Simulation summary

Within PET-OMat-S (machine-learned potential), Cd2HgSe2Te [Cm] is found to have a unit cell volume (Z = 2) of 387.0 Å³ and a volume per atom of 32.25 Å³.